## a-Zr33.33O66.67, Ir substituting for Zr
HSE06 hybrid DFT results
remark: this method missed its lab check; a learned potential made the glass
standard deviation of the site distribution of vertical levels for the -3 to -2 transition, referenced to the valence band top: 0.47 eV

## a-Si42.86N57.14, Fe at an interstitial site
HSE06 hybrid DFT results
remark: this method missed its lab check in oxides; a learned potential made the glass
standard deviation of the site distribution of vertical levels for the +3 to +2 transition, referenced to the valence band top: 0.26 eV
standard deviation of the site distribution of vertical levels for the +2 to +1 transition, referenced to the valence band top: 0.25 eV
standard deviation of the site distribution of vertical levels for the +1 to +2 transition, referenced to the valence band top: 0.19 eV
standard deviation of the site distribution of vertical levels for the 0 to +1 transition, referenced to the valence band top: 0.27 eV

## a-La40O60, Al substituting for La
HSE06 hybrid DFT results
remark: this method missed its lab check; a learned potential made the glass; only 3 of 6 sites gave a value
standard deviation of the site distribution of vertical levels for the +1 to 0 transition, referenced to the valence band top: 0.57 eV

## a-Al25Hf12.5O62.5, Zr substituting for Al
HSE06 hybrid DFT results
remark: this method missed its lab check; a learned potential made the glass
standard deviation of the site distribution of vertical levels for the 0 to +1 transition, referenced to the valence band top: 0.32 eV
standard deviation of the site distribution of vertical levels for the -1 to 0 transition, referenced to the valence band top: 0.65 eV